r²SCAN+rVV10 predicts that trigonal KNaHfBr6 (potassium sodium hafnium bromide) (space group #163) has an electron density-of-states effective mass of 10 m0, an effective density of states at the conduction band edge at room temperature of 8.3e+20 cm⁻³, a CB1–CB2 separation of 0.00 eV, a hole effective mass m_p* of 7.0 m0, a valence-band density-of-states effective mass of 15 m0 and a 300 K effective density of valence-band states N_V of 1.5e+21 cm⁻³.
PBEsol gives Cr6Al2O (space group P-3m1) a formation energy of -0.2 eV/atom.